B2 MgAg [Pm-3m]; DFT-r2SCAN; conventional cell volume (Z = 1) 35.91 Å³; volume per atom 17.95 Å³
W3Mo5N8 [Pm]; DFT (LDA); unit cell volume (16 atoms) 155.3 Å³; volume per atom 9.708 Å³
hexagonal Co6Ge3Si3Zr [P-6m2, #187]; DFT-r2SCAN; cell volume V 160.9 Å³; number of atoms in the cell 13
ScPd2AgGa2 [P-3m1]; DFT-r2SCAN; cell volume 98.10 Å³; number of atoms in the cell 6
tetragonal CaN2Ta [I41/amd, #141]; DFT-r2SCAN; cell volume V 190.4 Å³; number of formula units Z 4
PbSb2O6 [P-31m]; SevenNet-l3i5 (machine-learned potential); conventional cell volume 137.6 Å³; number of formula units Z 1
orthorhombic CdLa2Zn [Pmm2, #25]; DFT-r2SCAN; cell volume V 111.1 Å³; number of formula units Z 1
rhombohedral In5Sn [R32, #155]; vdW-DF-cx; volume of the conventional unit cell (hexagonal axes, 18 atoms) 484.5 Å³
monoclinic CrO8V3 [C2/m, #12]; r2SCAN+U; unit-cell volume (Z = 2) 235.0 Å³
cubic vanadium (V) [Pm-3n, #223]; DFT-HSE06; conventional cell volume (8 atoms) 106.1 Å³; volume per atom 13.26 Å³
tetragonal SSn2Te [P4/mmm, #123]; DFT-r2SCAN; unit cell volume (4 atoms) 115.0 Å³
tetragonal CsO4Rb2Tc [I-42m, #121]; DFT-r2SCAN (remark: doubtful: the cells may be in different spin or electronic states, so their differences needn't come from the stated change); volume of the unit cell 347.6 Å³; number of formula units Z 2
antifluorite sodium sulfide; MACE-MPA-0 (a learned potential that was trained on PBE), at its own relaxed structure and not DFT's; volume of the unit cell (12 atoms) 284.6 Å³; volume per atom 23.72 Å³
hexagonal CsGe2PdRb [P-6m2, #187]; OFR2; cell volume V 216.2 Å³; number of formula units Z 1
C14 Os2Y; PET-OMAD-S (machine-learned potential); volume of the unit cell 210.2 Å³; number of atoms in the cell 12; volume per atom 17.52 Å³
tetragonal tin carbide (SnC) [P-4m2, #115]; DFT (LDA); cell volume (8 atoms) 134.5 Å³
hexagonal Ge3Mn5 [P63/mcm, #193]; PET-OMat-S (machine-learned potential); volume of the conventional unit cell (16 atoms) 219.8 Å³
rhombohedral In2Se2SnTe2 [R3m, #160]; DFT (LDA); unit cell volume (hexagonal axes) 571.4 Å³; number of formula units Z 3
trigonal HgPbSe2 [P3m1, #156]; PET-MAD-S 1.6 (machine-learned potential); volume of the unit cell 120.9 Å³; number of atoms in the cell 4
Ga4Se3S [P3m1]; r2SCAN+D3(BJ); volume of the unit cell (16 atoms) 379.6 Å³
orthorhombic lanthanum manganite (LaMnO3) [Pnma, #62]; DFT-r2SCAN; cell volume (Z = 4) 240.5 Å³
tetragonal MgMoTi2 [P4/mmm, #123]; PET-OMat-S (machine-learned potential); volume of the unit cell 71.87 Å³; number of formula units Z 1
monoclinic Se6SnW2 [C2/m, #12]; r2SCAN+rVV10; unit cell volume (Z = 2) 416.7 Å³
Ti [Fm-3m]; MEAM (force field); cell volume V (4 atoms) 69.49 Å³; volume per atom 17.37 Å³
ScTi5N6 [C2/m]; DFT-r2SCAN; unit cell volume 233.8 Å³; number of formula units Z 2
hexagonal Hf2NS [P63/mmc, #194]; DFT-r2SCAN; conventional cell volume (Z = 2) 114.7 Å³
Ga3Al [Pm-3m]; DFT-PBEsol; unit cell volume 68.80 Å³; number of formula units Z 1; volume per atom 17.20 Å³
Sr4MgRe2O12 [P-1]; DFT-r2SCAN; cell volume (19 atoms) 249.8 Å³
Si4GeSn3 [Pm]; GFN1-xTB (tight binding); unit cell volume 200.5 Å³; number of formula units Z 1
trigonal Hf3PtZn2 [P-3m1, #164]; DFT-PBEsol; volume of the unit cell (6 atoms) 105.3 Å³; volume per atom 17.55 Å³
Ni2ZnGe3 [R3m]; DFT-r2SCAN; cell volume (hexagonal axes) 266.9 Å³; number of atoms in the cell 18
orthorhombic zirconium ditelluride (ZrTe2) [Cmce, #64]; PBE+D3(BJ); conventional cell volume 355.0 Å³; number of atoms in the cell 12